Within LAK, tetragonal thulium nickel borocarbide in I4/mmm, #139 is found to have a longitudinal sound velocity of 6.09 km s⁻¹, a transverse sound velocity of 3.23 km s⁻¹ and a Debye temperature θ_D of 480 K. As measured, TmNi2B2C (phase not stated) has a Debye temperature of 320 K (1.5 to 400 K, calorimetric, specific heat).

monoclinic Fe4Al13 was studied in rev-vdW-DF2, where its longitudinal sound velocity equals 7.56 km s⁻¹, its transverse sound velocity equals 4.41 km s⁻¹ and its Debye temperature θ_D equals 599 K.

Within r2SCAN+rVV10, 67.5SiO2-32.5B2O3 glass (mol%) (remark: a learned potential made the glass; the cells have voids) is found to have a longitudinal sound velocity of 4.52 km s⁻¹ and a transverse sound velocity of 2.70 km s⁻¹.

Si0.81Zr0.1B0.09O1.521N0.29 glass was studied in r2SCAN+rVV10 (remark: a learned potential made the glass), where its longitudinal sound velocity equals 6.24 km s⁻¹ and its transverse sound velocity equals 3.60 km s⁻¹.